With PBEsol, quasi-harmonic to first order, at constant pressure, with the electrons' part, if any, we obtain for monoclinic lithium metaborate (LiBO2) a heat capacity at constant pressure at 300 K by PBEsol of 60.0 J/(mol K). Measurements on it find a heat capacity of 59.8 J/(mol K) (298.15 K). With PBEsol, quasi-harmonic to first order, at constant pressure, we obtain for calcium ruthenium hydride (Ca2RuH6) [Fm-3m] a heat capacity at constant pressure at 300 K by PBEsol of 115.2 J/(mol K). Calculations on LuB2C2 [P4/mbm] with PBEsol, quasi-harmonic to first order, at constant pressure, with the electrons' part, if any yield a heat capacity at constant pressure at 300 K by PBEsol of 73.0 J/(mol K). Calculations on Ca3Gd2Nb5N10 [R-3m] with PBEsol, quasi-harmonic to first order, at constant pressure, with the electrons' part, if any yield a heat capacity at constant pressure at 300 K by PBEsol of 406 J/(mol K). With PBEsol, quasi-harmonic to first order, at constant pressure, we obtain for calcium tetrafluoroberyllate (CaBeF4) [I4_1/a] a heat capacity at constant pressure at 300 K by PBEsol of 119.4 J/(mol K). With PBEsol, quasi-harmonic to first order, at constant pressure, we obtain for LiSmHoAl intermetallic [F-43m] a heat capacity at constant pressure at 300 K by PBEsol of 96.8 J/(mol K). With PBEsol, quasi-harmonic to first order, at constant pressure, with the electrons' part, if any, we obtain for C4MoNTi4 [R-3m] a heat capacity at constant pressure at 300 K by PBEsol of 181 J/(mol K). Calculations on B2C4La [C2/c] with PBEsol, quasi-harmonic to first order, at constant pressure, with the electrons' part, if any yield a heat capacity at constant pressure at 300 K by PBEsol of 86.1 J/(mol K).